First-principles data

PET-OMAD-S (machine-learned potential) predicts that Sr3Ag [Pm-3m] (remark: doubtful: the cell and its end members may not have kept one structure) has a ΔH$_{mix}$ from the Fm$\bar{3}$m end members Sr and Ag of 69.07 meV per atom.